{"formula": "Ba2Ca2P2S", "sg": "I4/mmm", "case": "holes", "xc": "r²SCAN with spin–orbit coupling", "remark": "The undoped crystal's own electrons and holes change the coefficient by 10 μV/K or more up to 10¹⁹ per cm³ at 900 K, and the second set's often at heavier doping and lower temperature too. Those values hang on the gap, and on giving electrons and holes the same relaxation time. r2SCAN usually makes a gap too narrow. HSE06 gives these bands a gap of 1.13 eV", "Seebeck coefficient α for a doping density of 1e+19/cm³ at 900 K [μV K⁻¹]": 473, "Seebeck coefficient α for a doping density of 1e+20/cm³ at 900 K [μV K⁻¹]": 309, "Seebeck coefficient α for a doping density of 1e+21/cm³ at 900 K [μV K⁻¹]": 137}
{"formula": "Fe5Ni3", "sg": "R32", "xc": "PET-OMat-S (machine-learned potential)", "bulk modulus [GPa]": 175}
{"formula": "amorphous Ag7Ge26Se45Te22", "xc": "r²SCAN+rVV10", "remark": "a learned potential made the glass; this method failed its lab check; its conductivities tend to be low", "Allen-Feldman thermal conductivity at 300 K [W/(m·K)]": 0.147, "Dth at 300 K [mm²/s]": 0.111}
{"formula": "Ag2InGaS4", "sg": "I-4", "case": "In_Ag, 2a position (0, 0, 0), optimal growth conditions for forming this defect", "xc": "r²SCAN with HSE06 band edges", "defect formation energy at the valence band maximum (q = +2) [eV]": -1.18, "defect formation energy at the valence band maximum (q = 0) [eV]": 1.92}
{"formula": "Y6ZnSb2", "sg": "P-62m", "xc": "r²SCAN+rVV10", "total spin moment M_spin with spin–orbit coupling (SOC) [μB per formula unit]": 6.08}
{"formula": "BaCa3Sn2Bi2", "sg": "Fmmm", "xc": "HSE06 hybrid DFT", "calculated electronic band gap [eV]": 0.00}
{"formula": "Ca4As2O(001) (I4/mmm) on top of strontium disulfide (001) (I4/mcm)", "xc": "r²SCAN+rVV10", "work of separation (WoS) [J m-2]": 1.10, "closest atomic contact across the interface [Å]": 2.38, "interface dipole (ID) [eV]": -1.78}
{"formula": "CsAuTe", "sg": "Pmma", "case": "electrons", "xc": "HSE06 with spin–orbit coupling", "maximum PF/τ at 300 K [×10¹⁰ W/(m K² s)]": 3.4, "maximum PF/τ at 600 K [×10¹⁰ W/(m K² s)]": 9.1, "maximum PF/τ at 900 K [×10¹⁰ W/(m K² s)]": 16}
{"formula": "Sr6Mn5O15", "sg": "R32", "case": "at 300 K", "xc": "r²SCAN+U", "median phonon group velocity (heat-carrying modes, κ_max direction) [km/s]": 2.5, "median phonon lifetime (heat-carrying modes, κ_max direction) [ps]": 1.1}
{"formula": "Ag2CuSbS4", "sg": "Pmn21", "xc": "HSE06 hybrid DFT", "calculated direct gap Eg^dir [eV]": 1.04, "calculated band gap in the presence of spin-orbit coupling [eV]": 1.04, "volumetric mass density [g cm⁻³]": 4.82, "energy relative to the most stable decomposition products [meV atom⁻¹]": 13}
{"formula": "Li3DyEr2S6", "sg": "C2/m", "xc": "r2SCAN meta-GGA", "remark": "4f levels left out", "ΔE_hull [meV atom⁻¹]": 0.0, "volumetric mass density [g cm⁻³]": 4.90}
{"formula": "baddeleyite-type ScOF", "xc": "r²SCAN+rVV10", "E_f [eV per atom]": -4.13}
{"formula": "copper cadmium germanium selenide (001) (I-42m)/SiGe(110) (F-43m) interface", "xc": "r²SCAN+rVV10 with HSE06 band edges", "valence band step from SiGe to Cu2CdGeSe4 [eV]": -0.72, "conduction band step from SiGe to Cu2CdGeSe4 [eV]": -0.90}
{"formula": "TiTaMnCo", "sg": "P4mm", "xc": "r2SCAN meta-GGA", "Ti–Mn nearest-neighbor distance [Å]": 2.59, "Ta–Mn nearest-neighbor distance [Å]": 2.60, "Ti–Co nearest-neighbor distance [Å]": 2.61}
{"formula": "TeBr2", "sg": "P1", "xc": "HSE06 hybrid DFT", "calculated electronic band gap [eV]": 1.92}
{"formula": "La3Au2Sn4", "sg": "C2/m", "xc": "r2SCAN meta-GGA", "average interband ε₂ between 800 and 2500 nm": 28}
{"formula": "silica(100) (P41212) on top of calcium selenide (100) (Fm-3m)", "xc": "r²SCAN+rVV10", "closest atomic contact across the interface [Å]": 2.21}
{"formula": "HfMoN", "sg": "P4/nmm", "xc": "SG4", "bulk modulus [GPa]": 277}
{"formula": "Na3Tl3PdO8", "sg": "R-3m", "xc": "r²SCAN shifted to the HSE06 gap", "calculated absorption edge offset above Eg [eV]": 0.78, "direct absorption onset at α = 10 μm⁻¹ [eV]": 3.70, "direct absorption coefficient at 589 nm [per μm]": 0.00, "ideal solar conversion efficiency of a 0.5 micron thick PV cell without phonon-assisted absorption [%]": 5.0}
{"formula": "Ca3Pd4Ge4", "sg": "I-43m", "xc": "r2SCAN meta-GGA", "palladium 4d occupation number per atom": 9.3, "centroid of the occupied Pd 4d PDOS (EF = 0) [eV]": -3.82, "germanium 4s occupation number per atom": 1.6, "centroid of the occupied Ge 4s PDOS (EF = 0) [eV]": -8.92, "germanium 4p occupation number per atom": 3.3, "centroid of the occupied Ge 4p PDOS (EF = 0) [eV]": -2.96}
{"formula": "Ta3Sn on AlGaN2(10-10)", "xc": "r²SCAN with HSE06 band edges", "remark": "this method failed its lab check", "n-type Schottky barrier height [eV]": 1.86, "p-type Schottky barrier height [eV]": 2.32}
{"formula": "Hg3SnSeTe3", "sg": "P4/mmm", "case": "fixed Pb3SnSeTe3 cell", "xc": "PET-OMAD-S (machine-learned potential)", "wavenumber of the lowest-lying optical phonon at the Brillouin zone centre (negative if imaginary) [cm-1]": -56.24}
{"formula": "amorphous Ag7Sb25Se68", "xc": "r²SCAN+rVV10", "remark": "a learned potential made the glass", "specific mass [g cm⁻³]": 5.29}
{"formula": "InAlTe2", "sg": "Cm", "xc": "GAM", "remark": "doubtful: it relaxed to a cell whose proportions differ from the given one's by over 8%", "calculated electronic band gap [eV]": 1.21}